First-principles data

r2SCAN predicts that ZnNi2FeN in P4/mmm, No. 123 has a cell volume V (Z = 1) of 53.05 Å³.
vdW-DF-cx predicts that IrLuSi3 in I4mm, No. 107 has a cell volume V (Z = 2) of 167.4 Å³.
r2SCAN+rVV10 gives CrCuO4 in Imma, No. 74 a cell volume V (24 atoms) of 276.5 Å³.
LDA predicts that Be3Pd2B in R-3m, No. 166 has a cell volume V (hexagonal axes) of 165.1 Å³ and a number of atoms in the cell of 18.